Crystal, Symmetry, Method, Result
ordered RaZr0.75Ti0.25O3, P4/mmm, HSE06, volume of the conventional unit cell 293.0 Å³; number of atoms in the cell 20
NaMgBN2, I-4m2, r2SCAN, volume of the conventional unit cell 147.0 Å³; number of atoms in the cell 10
TiZn3, P4/mmm, LDA, volume of the conventional unit cell 54.62 Å³; number of formula units Z 1
YPtSi2, Cmcm, r2SCAN, volume of the conventional unit cell 289.0 Å³; number of formula units Z 4
W2CrFe, Fm-3m, r2SCAN, volume of the conventional unit cell (16 atoms) 218.4 Å³
Tc7C, R-3, r2SCAN, "volume of the conventional unit cell (hexagonal axes, 24 atoms) 317.5 Å³; volume per atom 13.23 Å³"
Al2Te3, Imm2, r2SCAN, volume of the conventional unit cell 327.2 Å³; number of formula units Z 2
Rb4Mg3Hg3Te8, I222, r2SCAN+rVV10, volume of the conventional unit cell (36 atoms) 1285 Å³